First-principles data

With LDA, we obtain for Sn replacing Nb in Nb$_{2}$O$_{5}$ (P-1) (1 in every 8 substituted) (remark: doubtful: it includes the strain energy of another functional's geometry) a substitution energy of 6.81 eV.
Calculations on Au$_{3}$NbSe$_{4}$ (P-43m) with GGA-PBEsol yield a bulk modulus of 36 GPa.
With GGA-PBEsol, we obtain for SrCrO4 (Pnma) an onset of strong absorption (10 per μm) of 2.805 eV, a reflectance at 589 nm of 19.28 %, a refractive index at 589 nm of 2.566, an extinction coefficient at 589 nm of 0.000, a refractive index at 193 nm of 2.120 and an extinction coefficient at 193 nm of 1.613. Experiment gives SrCrO4 (P21/c) a refractive index of 2.01.
Calculations on NF$_{3}$·3HF (P1) with r²SCAN+rVV10 yield a bulk modulus of 11 GPa.
Calculations on Y$_{4}$ZnIn (P4/mmm) with r²SCAN yield a log moment slope with log volume of -0.10 and a hydrostatic bulk modulus of 52.6 GPa.
Calculations on the (201) surface of EuAg3MgIr3(SO4)8 (C2/m) with r²SCAN yield a surface energy of 0.55 J/m².
Calculations on In3GaAl3As7 (R3m) with GGA-PBEsol yield a volume of 25.1 Å³ per atom.
Calculations on CdS(0001)A [P6$_{3}$mc] covered by TiGe$_{2}$(001) [Fddd] with r²SCAN+rVV10 yield a shortest distance across of 2.34 Å.
Calculations on CrFe$_{4}$Pt (F-43m) with PBEsol+DMFT yield a largest lasting moment of a d shell in the paramagnet of 3.940 μB and a largest instantaneous moment of a d shell of 4.106 μB.
Calculations on NbNiZn$_{2}$ (P4/mmm) with r²SCAN yield an interband ε2 (3 eV) of 16 and an interband ε2 (5 eV) of 8.5.
With r²SCAN, we obtain for Hf$_{6}$CoAl$_{2}$ (P-62m) a colour CIELAB (L*) of 76, a colour CIELAB (a*) of -2, a colour CIELAB (b*) of 1 and a colour CIELAB (C*) of 2.
Calculations on holes in CaAg2SiTe4 (I-42m) with r²SCAN with spin–orbit coupling yield a highest power factor over relaxation time (300 K) of 9.1 ×10¹⁰ W/(m K² s), a highest power factor over relaxation time (600 K) of 26 ×10¹⁰ W/(m K² s) and a highest power factor over relaxation time (900 K) of 38 ×10¹⁰ W/(m K² s).